We ran MACE-MPA-0 (machine-learned potential) on tetragonal As2BaMn2 (space group I4/mmm) and found that its cell volume is 204.7 Å³ and its number of atoms in the cell is 10.
We ran r²SCAN on monoclinic C12H30I4N2 (space group C2/m) and found that its cell volume is 1161 Å³, its number of atoms in the cell is 96 and its volume per atom is 12.10 Å³.
When hexagonal MoN2Zn (space group P-6m2) is calculated with r²SCAN, the cell volume is 159.9 Å³ and the number of formula units Z is 4.
When half-Heusler PtSbSc is calculated with r²SCAN, the cell volume is 256.3 Å³ and the number of formula units Z is 4.
We ran GGA-PBE on monoclinic O2Zr and found that its cell volume (Z = 4) is 144.4 Å³ and its volume per atom is 12.03 Å³.
When monoclinic Cd6SSe3Te2 (space group C2) is calculated with HSE, the cell volume (Z = 2) is 728.7 Å³ and the volume per atom is 30.36 Å³.
When Chevrel-phase Mo3S4 is calculated with r2SCAN+rVV10, the cell volume (hexagonal axes) is 796.7 Å³, the number of atoms in the cell is 42 and the volume per atom is 18.97 Å³.
We ran optPBE-vdW on tetragonal ScY4 (space group I4/m) and found that its cell volume (10 atoms) is 305.5 Å³.
When Cr2InB (space group P63/mmc) is calculated with r²SCAN, the cell volume is 106.5 Å³ and the number of atoms in the cell is 8.
We ran SCAN on CaLaSn2SiP3S12 (space group P1) and found that its cell volume is 462.8 Å³ and its number of formula units Z is 1.
When orthorhombic Cr2Ni3P3Pd (space group Amm2) is calculated with HSE, the cell volume (Z = 2) is 217.9 Å³.
When Ca3Ag3P (space group Cmcm) is calculated with r²SCAN, the cell volume is 686.3 Å³ and the number of atoms in the cell is 28.
When Pd8In2Po (space group P4/mmm) is calculated with r²SCAN, the cell volume (11 atoms) is 190.9 Å³.
We ran LDA+U on tetragonal MgO2Zn (space group P-4m2) and found that its cell volume is 45.85 Å³, its number of formula units Z is 1 and its volume per atom is 11.46 Å³.
We ran rVV10 on Sc2SeSTe (space group Cm) and found that its cell volume is 504.5 Å³, its number of atoms in the cell is 20 and its volume per atom is 25.23 Å³.
We ran MACE-MPA-0 (machine-learned potential) on rhombohedral NY2 (space group R-3m) and found that its cell volume (hexagonal axes) is 188.1 Å³, its number of formula units Z is 3 and its volume per atom is 20.90 Å³.
We ran PET-OMAD-S (machine-learned potential) on tetragonal AuInSn (space group P4/nmm) and found that its cell volume is 134.8 Å³ and its number of formula units Z is 2.
When monoclinic Co2Ge4NbNi2W3 (space group Pm) is calculated with r²SCAN, the cell volume (Z = 1) is 161.8 Å³.
We ran GGA-PBEsol on rhombohedral AgI3 (space group R-3m) and found that its cell volume (hexagonal axes) is 451.4 Å³ and its number of formula units Z is 3.
We ran GGA-PBEsol on chalcopyrite CuGaTe2 (space group I-42d) and found that its cell volume is 428.2 Å³ and its number of atoms in the cell is 16.
We ran PET-OMAD-S (machine-learned potential) on monoclinic Cd6SSe2Te3 (space group Pm) and found that its cell volume is 364.6 Å³ and its number of atoms in the cell is 12.
We ran r2SCAN-L on orthorhombic GeNbSiTi (space group Pmm2) and found that its cell volume is 63.89 Å³ and its number of formula units Z is 1.
When CdZn3Se3Te (space group R3m) is calculated with revTPSS, the cell volume (hexagonal axes, 24 atoms) is 604.6 Å³.
When orthorhombic OsSb2 (space group Pnnm) is calculated with optB88-vdW, the cell volume is 136.6 Å³ and the number of atoms in the cell is 6.